First-principles data

formula, space group, method, result
tetragonal Ba2HgTeO6, I4/m, r2SCAN+rVV10, ΔEf -2.01 eV per atom
ScFe6Ga6, Immm, DFT (r2SCAN), density 7.37 g/cm³; E_compound − E_competing phases -24 meV per atom; cohesion energy 4.05 eV per atom; electronic density of states at the Fermi level N(EF) 0.40 per eV per atom